Simulation summary

When potassium aurate (KAuO2) (Pmmm) is calculated with rev-vdW-DF2, the volume of the conventional unit cell (4 atoms) is 63.76 Å³ and the volume per atom is 15.94 Å³. When Ta2Ti2GeSi (P4mm) is calculated with r2SCAN-L, the volume of the conventional unit cell (6 atoms) is 95.40 Å³. We ran r2SCAN+rVV10 on C3Sb4 (P-1) and found that its volume of the conventional unit cell (Z = 8) is 1249 Å³. When CdHgSSe (R3m) is calculated with LDA, the volume of the conventional unit cell (hexagonal axes, 12 atoms) is 312.7 Å³. When Ge2Si (P63/mmc) is calculated with PBEsol, the volume of the conventional unit cell is 102.6 Å³, the number of atoms in the cell is 6 and the volume per atom is 17.10 Å³. When hafnium disilicide (HfSi2) (P6222) is calculated with r²SCAN, the volume of the conventional unit cell (9 atoms) is 144.0 Å³. When palmierite-type Ba3Nb2O8 (R-3m) is calculated with PBE, the volume of the conventional unit cell (hexagonal axes, Z = 3) is 700.9 Å³ and the volume per atom is 17.97 Å³. When Nb2WCo5Ni4 (Pmm2) is calculated with PBEsol, the volume of the conventional unit cell is 138.7 Å³ and the number of formula units Z is 1. When CsRbCa2As2 (P4mm) is calculated with r²SCAN, the volume of the conventional unit cell is 217.7 Å³ and the number of formula units Z is 1. We ran r2SCAN+rVV10 on Na3BiTe4 (I-43m) and found that its volume of the conventional unit cell (16 atoms) is 509.3 Å³. We ran r²SCAN on AlMo3N5 (P-31m) and found that its volume of the conventional unit cell is 549.2 Å³, its number of atoms in the cell is 54 and its volume per atom is 10.17 Å³. When germanium diselenide (GeSe2) (Ibam) is calculated with HSE06+D3, the volume of the conventional unit cell is 328.2 Å³ and the number of formula units Z is 4. We ran r²SCAN on K2CuAuC4 (P4/mmm) and found that its volume of the conventional unit cell (8 atoms) is 183.1 Å³. We ran r2SCAN+D3(BJ) on Ca2HfZrO6 (C2/m) and found that its volume of the conventional unit cell is 248.0 Å³ and its number of atoms in the cell is 20. When ScPt5 (Cmmm) is calculated with r²SCAN, the volume of the conventional unit cell (Z = 2) is 187.7 Å³. When Ba6PtTi5O18 (P3m1) is calculated with HSEsol, the volume of the conventional unit cell (30 atoms) is 385.8 Å³. When FrK3I4 (Cmmm) is calculated with HSE06, the volume of the conventional unit cell (16 atoms) is 801.1 Å³. When Rh2PtAl3 (P4/mmm) is calculated with r²SCAN, the volume of the conventional unit cell (Z = 1) is 81.69 Å³. We ran r²SCAN on LaBiAl2O6 (Pc) and found that its volume of the conventional unit cell (Z = 2) is 219.2 Å³. When sodium gallium hydride (NaGaH4) (Cmcm) is calculated with r²SCAN, the volume of the conventional unit cell is 312.0 Å³ and the number of formula units Z is 4. We ran PET-OMat-S (machine-learned potential) on K2SnBrI3 (I4mm) and found that its volume of the conventional unit cell is 685.9 Å³ and its number of atoms in the cell is 14. We ran PBEsol on nickel trialuminide (NiAl3) (R-3m) and found that its volume of the conventional unit cell (hexagonal axes, Z = 3) is 170.7 Å³. We ran PBEsol on ZrMoN2 (P-3m1) and found that its volume of the conventional unit cell is 43.41 Å³ and its number of formula units Z is 1. When La2AsN (P4/mmm) is calculated with RPBE, the volume of the conventional unit cell is 101.8 Å³ and the number of formula units Z is 1.